DFT results

## InBa (#63)
r2SCAN with the coupling to phonons results
Sommerfeld coefficient γ (r2SCAN, SOC-corrected where applicable): 1.64 mJ/(mol K²)